Simulation summary

crystal & symmetry & system & method & Seebeck coefficient at 600 K (doping 1e+18 per cm³) [μV/K] & Seebeck coefficient at 600 K (doping 1e+19 per cm³) [μV/K] & Seebeck coefficient at 600 K (doping 1e+20 per cm³) [μV/K] \\
\hline
Cu2HgS4Si & I-42m & electrons in the conduction band & HSE06 with spin–orbit coupling & -396 & -208 & -82 \\